1. BiPtBaAs (Cmcm): r²SCAN+rVV10 average interband contribution to Im(ε) in the 800–2500 nm range 24
2. Cr3Si (Pm-3n), (110) surface, ending in half a plane of Cr over Cr and Si: r²SCAN E$_{vac}$ − E$_{F}$ 4.41 eV [experimental value: Cr3Si (phase not stated): work function 3.23 eV (1400 K, thermionic emission)]